Compound; Symmetry; Theory; Remark; Result
Pr2CuFeO6; P21/c; r²SCAN+U; without scattering by spins; "κ_L along a at 300 K (BTE, r2SCAN+U) 5.80 W m-1 K-1; r2SCAN+U phonon thermal conductivity in the b direction at 300 K from the Boltzmann transport equation 4.41 W m-1 K-1; c-axis lattice thermal conductivity at 300 K from the Boltzmann transport equation with r2SCAN+U 5.52 W m-1 K-1; largest eigenvalue of κ_lat (r2SCAN+U, phonon BTE, T = 300 K) 5.80 W m-1 K-1; r2SCAN+U BTE mean phonon thermal conductivity at 300 K neglecting phonon-isotope scattering 5.18 W m-1 K-1"
orthorhombic O2W; -; r²SCAN+U; -; "κ_L along a at 300 K (BTE, r2SCAN+U) 31.79 W m-1 K-1; r2SCAN+U phonon thermal conductivity in the b direction at 300 K from the Boltzmann transport equation 29.62 W m-1 K-1; c-axis lattice thermal conductivity at 300 K from the Boltzmann transport equation with r2SCAN+U 20.40 W m-1 K-1; largest eigenvalue of κ_lat (r2SCAN+U, phonon BTE, T = 300 K) 31.79 W m-1 K-1; mean free path at which the normalized cumulative κ_ph reaches 0.5 at 300 K in r²SCAN+U BTE calculations 156.6 nm; r2SCAN+U BTE mean phonon thermal conductivity at 300 K neglecting phonon-isotope scattering 27.87 W m-1 K-1"
O8W3Zn2; P63mc, No. 186; r²SCAN+U; -; "κ_L along a at 300 K (BTE, r2SCAN+U) 14.49 W m-1 K-1; r2SCAN+U phonon thermal conductivity in the b direction at 300 K from the Boltzmann transport equation 14.49 W m-1 K-1; c-axis lattice thermal conductivity at 300 K from the Boltzmann transport equation with r2SCAN+U 6.93 W m-1 K-1; largest eigenvalue of κ_lat (r2SCAN+U, phonon BTE, T = 300 K) 14.49 W m-1 K-1; mean free path at which the normalized cumulative κ_ph reaches 0.5 at 300 K in r²SCAN+U BTE calculations 87.4 nm; r2SCAN+U BTE mean phonon thermal conductivity at 300 K neglecting phonon-isotope scattering 12.11 W m-1 K-1"